Computed values

* Ag2Au4Zn (Cmmm): r2SCAN mean Bader charge (Ag) 0.12 e, mean Bader charge (Au) -0.22 e, mean Bader charge (Zn) 0.64 e
* AgAu4 (Immm): r2SCAN mean Bader charge (Ag) 0.27 e, mean Bader charge (Au) -0.07 e
* TiRh4Zn2In (P4/mmm): r2SCAN mean Bader charge (Ti) 1.56 e, mean Bader charge (Rh) -0.75 e, mean Bader charge (Zn) 0.38 e, mean Bader charge (In) 0.68 e
* SrCo$_2$SbF$_8$ (P$\bar{1}$, no. 2): r2SCAN+U mean Bader charge (Sr) 1.72 e, mean Bader charge (Co) 1.22 e, mean Bader charge (Sb) 2.27 e, mean Bader charge (F) -0.80 e
* Y$_2$Ni$_2$Zn$_3$ (C2/m, no. 12): r2SCAN mean Bader charge (Y) 1.56 e, mean Bader charge (Ni) -0.98 e, mean Bader charge (Zn) -0.38 e
* WCrIr$_6$ (P4/mmm, no. 123): r2SCAN mean Bader charge (W) 1.36 e, mean Bader charge (Cr) 1.15 e, mean Bader charge (Ir) -0.42 e
* C11H10O3N2S (Cm): r2SCAN+rVV10 mean Bader charge (C) 0.45 e, mean Bader charge (H) 0.07 e, mean Bader charge (O) -1.18 e, mean Bader charge (N) -1.29 e, mean Bader charge (S) 0.36 e
* BaCu$_5$AgP$_2$ (P4/mmm, no. 123): r2SCAN mean Bader charge (Ba) 1.36 e, mean Bader charge (Cu) 0.15 e, mean Bader charge (Ag) -0.22 e, mean Bader charge (P) -0.95 e
* Bi3PoCl7 (P3m1): r2SCAN+rVV10 mean Bader charge (Bi) 1.47 e, mean Bader charge (Po) -0.19 e, mean Bader charge (Cl) -0.60 e
* AuI3 (P-1): r2SCAN+rVV10 mean Bader charge (Au) 0.14 e, mean Bader charge (I) -0.05 e
* Na$_4$LiReO$_6$ (C2/m, no. 12): r2SCAN mean Bader charge (Na) 0.87 e, mean Bader charge (Li) 0.91 e, mean Bader charge (Re) 3.11 e, mean Bader charge (O) -1.25 e
* La$_7$Pt$_2$S$_2$ (Imm2, no. 44): r2SCAN mean Bader charge (La) 1.06 e, mean Bader charge (Pt) -2.18 e, mean Bader charge (S) -1.54 e
* Bi2Ir (Pnnm, #58): r2SCAN+rVV10 mean Bader charge (Ir) -0.80 e, mean Bader charge (Bi) 0.40 e
* La$_2$Pt$_4$SnSi$_3$ (P$\bar{4}$m2, no. 115): r2SCAN mean Bader charge (La) 1.65 e, mean Bader charge (Pt) -1.43 e, mean Bader charge (Sn) 0.61 e, mean Bader charge (Si) 0.60 e
* Zr$_7$Ag (Fm$\bar{3}$m, no. 225): r2SCAN mean Bader charge (Zr) 0.20 e, mean Bader charge (Ag) -1.33 e
* Na2LaScTe4 (P2/m): r2SCAN+rVV10 mean Bader charge (Na) 0.85 e, mean Bader charge (La) 1.73 e, mean Bader charge (Sc) 1.73 e, mean Bader charge (Te) -1.29 e
* Nb$_{14}$SnSb (Cmmm, no. 65): r2SCAN mean Bader charge (Nb) 0.13 e, mean Bader charge (Sn) -0.83 e, mean Bader charge (Sb) -1.03 e
* Sc$_2$Rh$_4$GaSn (R$\bar{3}$m, no. 166): r2SCAN mean Bader charge (Sc) 1.58 e, mean Bader charge (Rh) -0.97 e, mean Bader charge (Ga) 0.32 e, mean Bader charge (Sn) 0.39 e
* Ho$_2$Ti$_2$O$_7$ pyrochlore: r2SCAN mean Bader charge (Ho) 2.23 e, mean Bader charge (Ti) 2.39 e, mean Bader charge (O) -1.32 e
* Y$_2$Au$_4$GaAl$_3$ (P$\bar{4}$m2, no. 115): r2SCAN mean Bader charge (Y) 1.78 e, mean Bader charge (Au) -2.23 e, mean Bader charge (Ga) 0.28 e, mean Bader charge (Al) 1.70 e
* NbV$_8$Al$_2$ (C2/m, no. 12): r2SCAN mean Bader charge (Nb) -0.25 e, mean Bader charge (V) 0.10 e, mean Bader charge (Al) -0.28 e
* Sr$_2$Pd$_5$Ag$_5$ (Pmmm, no. 47): r2SCAN mean Bader charge (Sr) 1.46 e, mean Bader charge (Pd) -0.42 e, mean Bader charge (Ag) -0.16 e
* TaVMo (P4/nmm): r2SCAN mean Bader charge (Ta) 0.27 e, mean Bader charge (V) 0.47 e, mean Bader charge (Mo) -0.73 e
* Cr(NH$_3$)$_2$HP$_2$O$_7$·3H$_2$O (P$\bar{1}$, no. 2): r2SCAN+U+rVV10 mean Bader charge (N) -1.20 e, mean Bader charge (H) 0.56 e, mean Bader charge (Cr) 1.91 e, mean Bader charge (P) 3.87 e, mean Bader charge (O) -1.45 e
* Mg$_4$Zn (I4/m, no. 87): r2SCAN mean Bader charge (Mg) 0.60 e, mean Bader charge (Zn) -2.42 e
* Na2HfSnSe4 (P2/m): r2SCAN+rVV10 mean Bader charge (Na) 0.86 e, mean Bader charge (Hf) 2.08 e, mean Bader charge (Sn) 0.99 e, mean Bader charge (Se) -1.20 e
* Ce$_2$O(PO$_4$)$_2$ (Cmce, no. 64): r2SCAN mean Bader charge (Ce) 2.54 e, mean Bader charge (P) 3.89 e, mean Bader charge (O) -1.43 e
* C11H11NO4 (P-1): r2SCAN+rVV10 mean Bader charge (C) 0.30 e, mean Bader charge (H) 0.28 e, mean Bader charge (O) -1.26 e, mean Bader charge (N) -1.37 e
* Y$_2$PtSi$_3$ (P6/mmm, no. 191): r2SCAN mean Bader charge (Y) 1.75 e, mean Bader charge (Pt) -2.22 e, mean Bader charge (Si) -0.43 e
* La$_2$Ir$_3$PdAs$_4$ (P$\bar{4}$m2, no. 115): r2SCAN mean Bader charge (La) 1.62 e, mean Bader charge (Ir) -0.77 e, mean Bader charge (Pd) -0.30 e, mean Bader charge (As) -0.16 e
* PaSnN (P4/nmm, no. 129): r2SCAN mean Bader charge (Pa) 2.18 e, mean Bader charge (Sn) -0.57 e, mean Bader charge (N) -1.61 e
* Ca2HfTaP4 (P2/m): r2SCAN mean Bader charge (Ca) 1.40 e, mean Bader charge (Hf) 1.92 e, mean Bader charge (Ta) 1.72 e, mean Bader charge (P) -1.61 e